Simulation summary

* YInGa$_{2}$Al$_{2}$N$_{6}$ (C2): LAK unit cell volume (24 atoms) 311.4 Å³
* VB (Pnma): r2SCAN unit cell volume (8 atoms) 71.92 Å³, volume per atom 8.990 Å³